Computed values

We ran PBE on LaRu2P2 (lanthanum ruthenium phosphide) (I4/mmm, tetragonal) and found that its cell volume V (10 atoms) is 178.3 Å³ and its volume per atom is 17.83 Å³.
We ran r2SCAN on TaRuCN (P3m1, trigonal) and found that its volume of the unit cell is 43.61 Å³ and its number of atoms in the cell is 4.